DFT results

r²SCAN gives InYTeO$_6$ in P321, No. 150 a unit-cell volume (Z = 3) of 352.6 Å³.
r2SCAN+rVV10 predicts that Cd3(AsO4)2 in P21/c has a unit cell volume (Z = 4) of 716.0 Å³.
GGA-PBE predicts that PtAs2 in C2/c has a cell volume of 249.4 Å³ and a number of atoms in the cell of 12.
revPBE predicts that Ti4IrCu3 in P4/mmm has a volume of the conventional unit cell of 119.9 Å³, a number of atoms in the cell of 8 and a volume per atom of 14.99 Å³.
GGA-PBEsol gives PtCoGeSi in P2$_1$, No. 4 a volume of the unit cell of 109.1 Å³ and a number of atoms in the cell of 8.
GGA-PBEsol predicts that Ni$_2$AsBi in P$\bar{6}$m2, No. 187 has a unit cell volume (Z = 1) of 65.63 Å³.
r²SCAN gives W$_7$LaCa$_7$SbO$_{32}$ in P$\bar{4}$, No. 81 a unit cell volume (48 atoms) of 629.8 Å³.
r2SCAN+U gives Fe$_4$ZnSiO$_8$ in Imm2, No. 44 a volume of the unit cell (Z = 2) of 290.9 Å³.
r²SCAN predicts that AlGa$_2$Ti in I4/mmm, No. 139 has a unit cell volume (Z = 2) of 122.6 Å³ and a volume per atom of 15.32 Å³.
GGA-PBEsol predicts that HgZn$_5$Sc$_2$ in Amm2, No. 38 has a volume of the unit cell (16 atoms) of 266.9 Å³ and a volume per atom of 16.68 Å³.
SevenNet-l3i5 (machine-learned potential) predicts that TlYGeBr$_6$ in P312, No. 149 has a volume of the unit cell of 340.4 Å³ and a number of formula units Z of 1.
r2SCAN+rVV10 predicts that BaBi2Te4 in R-3m has a unit-cell volume (hexagonal axes) of 779.9 Å³, a number of atoms in the cell of 21 and a volume per atom of 37.14 Å³.
LDA predicts that IrBa$_2$O$_4$ in I4/mmm, No. 139 has a unit cell volume (Z = 2) of 205.1 Å³.
r2SCAN+U predicts that CeLiI$_3$ in P2$_1$/m, No. 11 has a cell volume V of 386.0 Å³ and a number of atoms in the cell of 10.
r2SCAN+rVV10 predicts that SnIn$_2$Te$_3$ in P3m1, No. 156 has a cell volume (6 atoms) of 211.9 Å³.
HSE06 gives CdSnSe$_2$ in P$\bar{4}$m2, No. 115 a unit cell volume (Z = 2) of 265.5 Å³.
r²SCAN predicts that Al$_2$VTi$_5$C$_4$ in P$\bar{3}$m1, No. 164 has a conventional cell volume of 148.5 Å³ and a number of formula units Z of 1.
GGA-PBEsol gives Al$_2$PAsO$_8$ in Cmmm, No. 65 a conventional cell volume (Z = 2) of 205.3 Å³.
r²SCAN gives HfWC2 in R-3m a cell volume V (hexagonal axes) of 135.0 Å³ and a number of atoms in the cell of 12.
HSE06 predicts that GaZnPS in R3m, No. 160 has a conventional cell volume (hexagonal axes) of 243.0 Å³ and a number of atoms in the cell of 12.
r²SCAN predicts that Na2Cd3GeTe3Se3 in P1 has a volume of the conventional unit cell of 360.4 Å³ and a number of atoms in the cell of 12.
GGA-PBE gives zincblende aluminum monophosphide in F$\bar{4}$3m, No. 216 a unit cell volume (8 atoms) of 167.0 Å³.
r2SCAN+U predicts that Pu(NO2)3 in R3m has a unit cell volume (hexagonal axes) of 378.3 Å³ and a number of formula units Z of 3.
SevenNet-l3i5 (machine-learned potential) predicts that Hg5Se3Te2 in Imm2 has a cell volume V of 664.2 Å³ and a number of atoms in the cell of 20.
PET-MAD-S 1.6 (machine-learned potential) predicts that Ru$_3$WO$_8$ in Pmmm, No. 47 has a cell volume V of 128.0 Å³, a number of formula units Z of 1 and a volume per atom of 10.67 Å³.
SG4 predicts that YLiSe$_2$ in R3m, No. 160 has a unit cell volume (hexagonal axes) of 277.9 Å³, a number of formula units Z of 3 and a volume per atom of 23.16 Å³.
r²SCAN gives Al$_3$NiTa$_2$ in P6$_3$/mmc, No. 194 a unit cell volume (12 atoms) of 175.0 Å³ and a volume per atom of 14.58 Å³.
r2SCAN+rVV10 predicts that defect chalcopyrite Al$_2$CdTe$_4$ in I$\bar{4}$, No. 82 has a volume of the unit cell of 451.8 Å³ and a number of atoms in the cell of 14.
vdW-DF3-opt2 gives Sb$_4$Te$_2$S in R$\bar{3}$m, No. 166 a cell volume (hexagonal axes, Z = 3) of 629.7 Å³.
GGA-PBEsol predicts that Ga$_2$In$_3$MgO$_8$ in Imm2, No. 44 has a cell volume V (28 atoms) of 345.1 Å³.
r²SCAN gives BeCaSiO$_4$ in P6$_3$, No. 173 a unit cell volume of 464.9 Å³ and a number of formula units Z of 6.
r²SCAN gives SrBaO$_2$ in R$\bar{3}$m, No. 166 a cell volume V (hexagonal axes) of 229.9 Å³ and a number of atoms in the cell of 12.